Simulation summary

orthorhombic yttrium gallium oxide (Y3GaO6) (Cmc21) by DFT (r2SCAN) => net magnetic moment μ 0.0 μB/atom
monoclinic SrGeSi5N8 (Cm) by hybrid DFT (HSE06) => net magnetic moment μ 0.0 μB/atom
monoclinic mercury manganese bromide (HgMnBr6) (C2/m) by rev-vdW-DF2 => net magnetic moment μ 0.4 μB/atom
YbAs (Fm-3m) by SCAN => net magnetic moment μ 0.0 μB/atom
tetragonal CeIr2B2C (I4/mmm) by DFT (r2SCAN) => net magnetic moment μ 0.0 μB/atom
rhombohedral BeBPS (R3m) by hybrid DFT (HSE06) => net magnetic moment μ 0.0 μB/atom
monoclinic cesium cerium tin sulfide (CsCeSnS4) (P21/m) by r²SCAN+rVV10 => net magnetic moment μ 0.0 μB/atom
Rh(NO3)3 (R-3c) by hybrid DFT (HSE06) => net magnetic moment μ 0.0 μB/atom
vanadium thallium fluoride (VTlF2), (11-20) thin film, approximately 10 Å thick, indexed in the ordered unit cell, with In on the outermost Tl sites by DFT (r2SCAN) => net magnetic moment μ 0.8 μB/atom
rhombohedral potassium plutonium titanium selenide (K4Pu3TiSe8) (R-3m) by r²SCAN+rVV10 => net magnetic moment μ 1.0 μB/atom
YErPd2As2P2 (P4mm), 1 + 1 superlattice by DFT-PBEsol => net magnetic moment μ 0.3 μB/atom
orthorhombic NiSO4 (Cmcm) by r²SCAN+U+rVV10 => net magnetic moment μ 0.0 μB/atom
tetragonal intermetallic Ti3In2Al (P4/mmm) by DFT (r2SCAN) => net magnetic moment μ 0.0 μB/atom
cubic nickel silicide (Ni7Si) (P4332) by DFT (r2SCAN) => net magnetic moment μ 0.4 μB/atom
HfTe3 (P21/m) by rev-vdW-DF2 => net magnetic moment μ 0.0 μB/atom
tetragonal copper gallium aluminum sulfide (Cu2GaAlS4) (I-4) by hybrid DFT (HSE06) => net magnetic moment μ 0.0 μB/atom